Calculated properties

Crystal  Space group  Functional  Result
LaPt7Sb2P2  I4/mmm  r²SCAN  E above hull 122 meV atom⁻¹; energy of cohesion 5.28 eV per atom; electronic DOS g(E$_{F}$) 0.35 per eV per atom; bare Sommerfeld coefficient 10.0 mJ/(mol K²); density ρ 12.73 g/cm3; SOC-corrected formation energy -0.609 eV per atom
V2Mo2Cr  Cmcm  r²SCAN  E above hull 66 meV atom⁻¹; energy of cohesion 4.86 eV per atom; electronic DOS g(E$_{F}$) 0.55 per eV per atom; bare Sommerfeld coefficient 6.55 mJ/(mol K²); density ρ 8.22 g/cm3
SrCaPu$_{2}$Te$_{4}$  P2/m  r2SCAN+rVV10  E above hull 32 meV atom⁻¹; energy of cohesion 4.38 eV per atom; electronic DOS g(E$_{F}$) 0.54 per eV per atom; bare Sommerfeld coefficient 10.08 mJ/(mol K²); density ρ 7.05 g/cm3; SOC-corrected formation energy -1.629 eV per atom
Ba$_{2}$PdZn  R3m  r2SCAN+rVV10  E above hull 0.0 meV atom⁻¹; energy of cohesion 3.07 eV per atom; electronic DOS g(E$_{F}$) 0.57 per eV per atom; bare Sommerfeld coefficient 5.40 mJ/(mol K²); density ρ 5.00 g/cm3
TiCoB3  Cmcm  r²SCAN  E above hull 34 meV atom⁻¹; energy of cohesion 6.35 eV per atom; electronic DOS g(E$_{F}$) 0.18 per eV per atom; bare Sommerfeld coefficient 2.10 mJ/(mol K²); density ρ 5.66 g/cm3
CeCr$_{4}$Al$_{8}$  I4/mmm  r²SCAN  E above hull 5 meV atom⁻¹; energy of cohesion 3.88 eV per atom; electronic DOS g(E$_{F}$) 0.35 per eV per atom; bare Sommerfeld coefficient 10.8 mJ/(mol K²); density ρ 4.34 g/cm3
Ca$_{2}$PtGaO$_{6}$  P2$_{1}$/c  r²SCAN  E above hull 49 meV atom⁻¹; energy of cohesion 5.02 eV per atom; electronic DOS g(E$_{F}$) 0.42 per eV per atom; bare Sommerfeld coefficient 10.0 mJ/(mol K²); density ρ 6.52 g/cm3; SOC-corrected formation energy -2.070 eV per atom
Pd4Au5  Immm  r²SCAN  E above hull 22 meV atom⁻¹; energy of cohesion 3.81 eV per atom; electronic DOS g(E$_{F}$) 0.43 per eV per atom; bare Sommerfeld coefficient 9.18 mJ/(mol K²); density ρ 15.94 g/cm3; SOC-corrected formation energy -0.096 eV per atom
Am8Sb3O8  C2/m  r²SCAN  E above hull 5 meV atom⁻¹; energy of cohesion 5.14 eV per atom; electronic DOS g(E$_{F}$) 0.79 per eV per atom; bare Sommerfeld coefficient 35.3 mJ/(mol K²); density ρ 10.51 g/cm3; SOC-corrected formation energy -2.651 eV per atom
Sr$_{3}$Pd$_{2}$Ga$_{2}$  Pbcm  r²SCAN  E above hull 4 meV atom⁻¹; energy of cohesion 3.40 eV per atom; electronic DOS g(E$_{F}$) 0.58 per eV per atom; bare Sommerfeld coefficient 9.59 mJ/(mol K²); density ρ 5.68 g/cm3
Hf$_{2}$Pt$_{9}$Al  P4/mmm  r²SCAN  E above hull 0.0 meV atom⁻¹; energy of cohesion 6.64 eV per atom; electronic DOS g(E$_{F}$) 0.33 per eV per atom; bare Sommerfeld coefficient 9.2 mJ/(mol K²); density ρ 18.94 g/cm3; SOC-corrected formation energy -0.992 eV per atom
Fe$_{3}$Zn$_{13}$  Amm2  r²SCAN  E above hull 28 meV atom⁻¹; energy of cohesion 2.06 eV per atom; electronic DOS g(E$_{F}$) 0.36 per eV per atom; bare Sommerfeld coefficient 13.6 mJ/(mol K²); density ρ 7.83 g/cm3
SrHf$_{4}$S$_{8}$  C2/m  r2SCAN+rVV10  E above hull 24 meV atom⁻¹; energy of cohesion 6.00 eV per atom; electronic DOS g(E$_{F}$) 0.33 per eV per atom; bare Sommerfeld coefficient 10.1 mJ/(mol K²); density ρ 5.43 g/cm3; SOC-corrected formation energy -1.896 eV per atom
Ag$_{3}$Au$_{4}$In$_{2}$  C2/m  r²SCAN  E above hull 30 meV atom⁻¹; energy of cohesion 3.15 eV per atom; electronic DOS g(E$_{F}$) 0.29 per eV per atom; bare Sommerfeld coefficient 6.21 mJ/(mol K²); density ρ 13.56 g/cm3; SOC-corrected formation energy -0.133 eV per atom
LaMg3Ir2  C2/m  r²SCAN  E above hull 62 meV atom⁻¹; energy of cohesion 4.34 eV per atom; electronic DOS g(E$_{F}$) 0.37 per eV per atom; bare Sommerfeld coefficient 5.28 mJ/(mol K²); density ρ 7.95 g/cm3; SOC-corrected formation energy -0.433 eV per atom
ZnNi<sub>3</sub>B  P6<sub>3</sub>/mmc  r²SCAN  E above hull 121 meV atom⁻¹; energy of cohesion 4.48 eV per atom; electronic DOS g(E$_{F}$) 0.55 per eV per atom; bare Sommerfeld coefficient 6.50 mJ/(mol K²); density ρ 8.13 g/cm3